{"formula": "AlMnLa3Se7", "sg": "P63, No. 173", "xc": "r2SCAN+rVV10", "shear modulus μ [GPa]": 25.8, "elastic modulus [GPa]": 66.8, "Poisson ratio": 0.29, "calculated density [g/cc]": 5.68, "bulk modulus [GPa]": 53.6, "A^U": 1.1}
{"formula": "SbSeCl", "sg": "R-3m, No. 166", "case": "two-dimensional crystal, 2 monolayers", "xc": "rVV10", "cleaving energy [J/m^2]": 0.37}
{"formula": "WLu2O6", "sg": "P2/c, No. 13", "xc": "r²SCAN", "net magnetization [μ_B/atom]": 0.00}
{"formula": "PuCrRa2O6", "sg": "Fm-3m, No. 225", "xc": "r2SCAN+U", "net magnetization [μ_B/atom]": 0.00}
{"formula": "HfY2O5", "sg": "Cmcm, No. 63", "xc": "HSE06", "computed minimum direct band gap [eV]": 5.957}
{"formula": "PtSrBr6", "sg": "C2/c, No. 15", "xc": "r2SCAN+rVV10", "Pt–Br nearest-neighbor distance [Å]": 2.48, "Sr–Br nearest-neighbor distance [Å]": 3.13}
{"formula": "BaLaCrO4", "sg": "I4mm", "case": "at 300 K", "xc": "r2SCAN+U", "phonon frequency at which cumulative κ_lat reaches 50% of the total [cm^-1]": 53, "phonon frequency at which cumulative κ_lat reaches 90% of the total [cm^-1]": 299}
{"formula": "potassium pentazolate (KN5)", "sg": "Pnma, No. 62", "xc": "r²SCAN", "r2SCAN gap without SOC [eV]": 6.05}
{"formula": "chromium(IV) fluoride (CrF4)", "sg": "P21/c, No. 14", "xc": "HSE06", "computed lowest direct bandgap [eV]": 2.70}
{"formula": "Y4S5", "sg": "I4/m", "xc": "r2SCAN+rVV10", "heat of formation [eV/atom]": -2.40}
{"formula": "CaInP", "sg": "P4/nmm", "xc": "r2SCAN+rVV10", "CIELAB lightness L*": 64, "a* (CIELAB colour)": 3, "CIELAB b* (+ yellow, − blue)": -1, "chroma in the CIE L*a*b* colour space": 3}
{"formula": "PbFI/ZrNBr bilayer", "xc": "r2SCAN+rVV10", "E_bind [meV Å⁻²]": 11.2, "d_int [Å]": 3.67, "interface dipole (ID) [eV]": -0.0293}
{"formula": "Nd2SiO4Se", "sg": "Pbcm, No. 57", "xc": "r2SCAN shifted to the HSE06 gap", "remark": "4f levels left out", "direct optical absorption onset E_onset at 1 μm⁻¹ [eV]": 3.74, "computed E_onset − Eg [eV]": 0.11, "direct optical absorption onset E_onset at 10 μm⁻¹ [eV]": 3.90, "589 nm absorption coefficient due to k-conserving transitions [per μm]": 0.00, "limiting efficiency of a 0.5-micrometre-thick solar cell based on the direct absorption spectrum [%]": 0.5}
{"formula": "MnSnGeO6", "sg": "P42nm", "case": "at 300 K", "xc": "r2SCAN+U", "phonon frequency at which cumulative κ_lat reaches 50% of the total [cm^-1]": 90, "phonon frequency at which cumulative κ_lat reaches 90% of the total [cm^-1]": 218}
{"formula": "Sn4HfS6Se4", "sg": "P3m1, No. 156", "case": "-1.5% (0001) biaxial strain", "xc": "r2SCAN+D3(BJ)", "lowest zone-centre optic mode frequency (negative when imaginary) [cm^-1]": 12.68}
{"formula": "C22H26N4O2S2", "sg": "P-1, No. 2", "xc": "r2SCAN+rVV10", "heat of formation [eV/atom]": -0.15}